Simulation summary

With r²SCAN, we obtain for monoclinic SrPO$_{3}$F [P2$_{1}$/c] an isochoric heat capacity (50 K) of 24.0 J/(mol K), an isochoric heat capacity (100 K) of 54.6 J/(mol K), an isochoric heat capacity (200 K) of 86.4 J/(mol K), an isochoric heat capacity (298 K) of 105.0 J/(mol K), an isochoric heat capacity (600 K) of 132.0 J/(mol K) and an isochoric heat capacity (1000 K) of 142.2 J/(mol K).
With r²SCAN, we obtain for tetragonal ThMo$_{2}$Si$_{2}$C [P4/mmm] an energy above hull of 0.0 meV/atom, a cohesive energy of 6.24 eV/atom, a states at Fermi level of 0.41 per eV per atom, an unenhanced Sommerfeld coefficient of 5.82 mJ/(mol K²), a density of 8.51 g/cm³ and a formation energy with spin-orbit coupling of -0.545 eV/atom.
With r²SCAN, we obtain for cubic CeCr$_{2}$Al$_{20}$ [Fd$\bar{3}$m] an energy above hull of 0.0 meV/atom, a cohesive energy of 3.76 eV/atom, a states at Fermi level of 0.46 per eV per atom, an unenhanced Sommerfeld coefficient of 25.1 mJ/(mol K²) and a density of 3.50 g/cm³.
With r²SCAN+rVV10, we obtain for rhombohedral TlGdS$_{2}$ [R$\bar{3}$m] a vibrational entropy (50 K) of 32.0 J/(mol K), a vibrational entropy (100 K) of 70.0 J/(mol K), a vibrational entropy (200 K) of 126.0 J/(mol K), a vibrational entropy (298 K) of 162.8 J/(mol K), a vibrational entropy (600 K) of 230.8 J/(mol K) and a vibrational entropy (1000 K) of 281.6 J/(mol K).
With PBEsol+DMFT, we obtain for PdIn2Br4Cl2 [I4/mmm] (-1% uniaxial strain along [001]) an electronic heat capacity coefficient γ of 2.439 mJ/(mol K²).
Calculations on monoclinic MoCrSi$_{4}$ [C2/m] with r²SCAN yield an energy above hull of 24 meV/atom, a cohesive energy of 4.98 eV/atom, a states at Fermi level of 0.07 per eV per atom, an unenhanced Sommerfeld coefficient of 0.96 mJ/(mol K²) and a density of 5.75 g/cm³.
Calculations on X2-Er$_{2}$SiO$_{5}$ [C2/c] with r²SCAN yield an isochoric heat capacity (50 K) of 25.6 J/(mol K), an isochoric heat capacity (100 K) of 63.2 J/(mol K), an isochoric heat capacity (200 K) of 114.4 J/(mol K), an isochoric heat capacity (298 K) of 144.0 J/(mol K), an isochoric heat capacity (600 K) of 180.0 J/(mol K) and an isochoric heat capacity (1000 K) of 192.0 J/(mol K).
Calculations on monoclinic Mg$_{6}$AgIn$_{3}$ [P2$_{1}$/m] with r²SCAN yield an energy above hull of 36 meV/atom, a cohesive energy of 2.14 eV/atom, a states at Fermi level of 0.36 per eV per atom, an unenhanced Sommerfeld coefficient of 8.6 mJ/(mol K²) and a density of 4.59 g/cm³.